DFT-r2SCAN gives Mg₂GeSe₄ (Pnma) a mean phonon frequency (Mg) of 205 cm-1, a mean phonon frequency (Ge) of 205 cm-1 and a mean phonon frequency (Se) of 141 cm-1.

DFT-r2SCAN gives Nb₄SrO₆ (P4/mmm) a mean phonon frequency of 316 cm-1, a Debye temperature of the mean phonon frequency of 606 K, a widest phonon gap of 66 cm-1, a zero point energy of 58.8 meV/atom and an isochoric specific heat at 298 K of 0.397 J/(g K).

r²SCAN+rVV10 predicts that Ga₂BaTe₂Se₂ (Cccm) has a mean phonon frequency (Ba) of 77 cm-1, a mean phonon frequency (Ga) of 168 cm-1, a mean phonon frequency (Te) of 104 cm-1 and a mean phonon frequency (Se) of 133 cm-1.

r²SCAN+rVV10 predicts that TaFeTe₃ (P2₁/m) has a mean phonon frequency of 133 cm-1, a Debye temperature of the mean phonon frequency of 255 K, a widest phonon gap of 21 cm-1, a zero point energy of 24.7 meV/atom and an isochoric specific heat at 298 K of 0.193 J/(g K).

r²SCAN+rVV10 predicts that CdI2-type GeI₂ (P3̄m1) has a mean phonon frequency (Ge) of 96 cm-1 and a mean phonon frequency (I) of 74 cm-1.

r²SCAN+rVV10 gives Bi₂Mg₂Eu (P3̄m1) a mean phonon frequency (Eu) of 75 cm-1, a mean phonon frequency (Mg) of 205 cm-1 and a mean phonon frequency (Bi) of 75 cm-1.

DFT-r2SCAN gives MoSmO₄F (P2₁/c) a mean phonon frequency (Sm) of 138 cm-1, a mean phonon frequency (Mo) of 297 cm-1, a mean phonon frequency (O) of 441 cm-1 and a mean phonon frequency (F) of 273 cm-1.

r²SCAN+U gives Ba2CaFeO6 (Fm-3m) a mean phonon frequency of 282 cm-1, a Debye temperature of the mean phonon frequency of 540 K, a widest phonon gap of 70 cm-1, a zero point energy of 52.4 meV/atom and an isochoric specific heat at 298 K of 0.447 J/(g K).

r²SCAN+rVV10 gives BaSrVS4 (P21/m) a mean phonon frequency (Ba) of 79 cm-1, a mean phonon frequency (Sr) of 102 cm-1, a mean phonon frequency (V) of 279 cm-1 and a mean phonon frequency (S) of 208 cm-1.

DFT-r2SCAN gives LaAg2 (Imma) a mean phonon frequency (La) of 78 cm-1 and a mean phonon frequency (Ag) of 95 cm-1.

r²SCAN+rVV10 predicts that Na2S·5H2O (Cmcm) has a mean phonon frequency (Na) of 193 cm-1, a mean phonon frequency (O) of 359 cm-1, a mean phonon frequency (H) of 1640 cm-1 and a mean phonon frequency (S) of 175 cm-1.

r²SCAN+rVV10 gives Cs₂Mg(SCN)₄·2H₂O (C2/c) a mean phonon frequency (S) of 222 cm-1.

DFT-r2SCAN gives BaLiBO₃ (P2₁/c) a mean phonon frequency (Li) of 411 cm-1, a mean phonon frequency (Ba) of 104 cm-1, a mean phonon frequency (B) of 895 cm-1 and a mean phonon frequency (O) of 441 cm-1.

DFT-r2SCAN predicts that SnPr₂S₅ (Pbam) has a mean phonon frequency (Pr) of 109 cm-1, a mean phonon frequency (Sn) of 131 cm-1 and a mean phonon frequency (S) of 228 cm-1.

DFT-r2SCAN predicts that Heusler AlZrCu₂ has a mean phonon frequency (Cu) of 132 cm-1, a mean phonon frequency (Zr) of 173 cm-1 and a mean phonon frequency (Al) of 260 cm-1.

r²SCAN+rVV10 gives AgRb₂PS₄ (P1̄) a mean phonon frequency (Rb) of 72 cm-1, a mean phonon frequency (Ag) of 73 cm-1, a mean phonon frequency (P) of 402 cm-1 and a mean phonon frequency (S) of 232 cm-1.

r²SCAN+U gives FeMnCaF₆ (P4₂nm) a mean phonon frequency (Ca) of 238 cm-1, a mean phonon frequency (Mn) of 199 cm-1, a mean phonon frequency (Fe) of 211 cm-1 and a mean phonon frequency (F) of 260 cm-1.

DFT-r2SCAN predicts that Ag₃GeSe₂S₂ (C2) has a mean phonon frequency (Ag) of 76 cm-1, a mean phonon frequency (Ge) of 186 cm-1, a mean phonon frequency (Se) of 141 cm-1 and a mean phonon frequency (S) of 241 cm-1.

r²SCAN+rVV10 predicts that CaGeSe2 (Pmn21) has a mean phonon frequency (Ca) of 182 cm-1, a mean phonon frequency (Ge) of 105 cm-1 and a mean phonon frequency (Se) of 122 cm-1.

r²SCAN+rVV10 gives In₂FeSe₄ (I4̄2m) a mean phonon frequency (Fe) of 174 cm-1, a mean phonon frequency (In) of 124 cm-1 and a mean phonon frequency (Se) of 144 cm-1.

r²SCAN+rVV10 gives Al₂CaBa₂As₄ (C2/m) a mean phonon frequency (Ba) of 80 cm-1, a mean phonon frequency (Ca) of 179 cm-1, a mean phonon frequency (Al) of 271 cm-1 and a mean phonon frequency (As) of 145 cm-1.

r²SCAN+U gives orthorhombic Nb₂Ni₄O₉ (Pbcn) a mean phonon frequency (Ni) of 222 cm-1, a mean phonon frequency (Nb) of 255 cm-1 and a mean phonon frequency (O) of 445 cm-1.

DFT-r2SCAN predicts that ZnCu₂SiTe₃S (Cm) has a mean phonon frequency (Cu) of 124 cm-1, a mean phonon frequency (Zn) of 130 cm-1, a mean phonon frequency (Si) of 320 cm-1, a mean phonon frequency (Te) of 120 cm-1 and a mean phonon frequency (S) of 261 cm-1.

r²SCAN+rVV10 gives Ga₂CaTe₄ (Cccm) a mean phonon frequency (Ca) of 117 cm-1, a mean phonon frequency (Ga) of 162 cm-1 and a mean phonon frequency (Te) of 101 cm-1.

r²SCAN+U gives Mn₂Sr₃O₇ (I4/mmm) a mean phonon frequency (Sr) of 152 cm-1, a mean phonon frequency (Mn) of 318 cm-1 and a mean phonon frequency (O) of 394 cm-1.

DFT-r2SCAN gives HfPdGa (P-62c) a mean phonon frequency (Hf) of 107 cm-1, a mean phonon frequency (Pd) of 143 cm-1 and a mean phonon frequency (Ga) of 162 cm-1.

DFT-r2SCAN predicts that LaKO₂ (R3̄m) has a mean phonon frequency (K) of 128 cm-1, a mean phonon frequency (La) of 135 cm-1 and a mean phonon frequency (O) of 298 cm-1.

r²SCAN+U gives IrFeZnO₆ (P3̄1c) a mean phonon frequency of 360 cm-1, a Debye temperature of the mean phonon frequency of 691 K, a widest phonon gap of 12 cm-1, a zero point energy of 67.0 meV/atom and an isochoric specific heat at 298 K of 0.417 J/(g K).